First-principles data

- orthorhombic AuAlSrS3 [Cmcm]: HSE06 hybrid DFT cell volume V 529.0 Å³, number of atoms in the cell 24
- Zr4N3 [I4/mmm]: r2SCAN+D3(BJ) volume of the unit cell 191.8 Å³, number of atoms in the cell 14
- rock-salt LaSe [Fm-3m]: SCAN unit cell volume (Z = 4) 226.4 Å³
- tetragonal ZrSiO4 [I41/amd]: r2SCAN meta-GGA unit-cell volume (Z = 4) 263.0 Å³, volume per atom 10.96 Å³